Calculated properties

RhCu2 (space group Cm)
functional: r2SCAN
⟨V_Bader⟩(Rh): 14.9 Å^3
⟨V_Bader⟩(Cu): 11.2 Å^3

Rh-Cu-Al compound RhCu2Al4 (space group Cmmm, #65)
functional: PBEsol
remark: without LO-TO splitting
top zone-centre optical mode: 376 1/cm

Ti2Te (space group C2/m), neutral Te vacancy, site 4i at 0.43 0 0.8, Te-rich
functional: r2SCAN
formation energy before geometry optimization: 3.43 eV
net moment change: 1.5 μ_B

cesium samarium zinc telluride (CsSmZnTe3) (space group Cmcm, #63)
functional: r²SCAN+rVV10
remark: without LO-TO splitting
top zone-centre optical mode: 186 1/cm

RbBaHgAs (space group F-43m)
functional: r2SCAN
lowest zone-center optical phonon frequency (negative if imaginary): 50.75 1/cm

Sc-Hf-Ru-Al compound ScHf2Ru4Al (space group R-3m, #166)
functional: r2SCAN
Al 3p electron count per atom (filled states): 2.1
aluminum 3p band centre (filled states only, Fermi level at zero): -3.33 eV

Zr-Co compound Zr2Co (space group Immm, #71)
functional: r2SCAN
Im ε_inter at ħω = 0.5 eV: 58
Im ε_inter at ħω = 0.75 eV: 46
Im ε_inter at ħω = 1 eV: 40
Im ε_inter at ħω = 1.25 eV: 33
Im ε_inter at ħω = 1.5 eV: 30
Im ε_inter at ħω = 2 eV: 26

C4H2OS4 (space group P2_1/c, #14)
functional: r²SCAN+rVV10
theoretical band gap Eg: 2.53 eV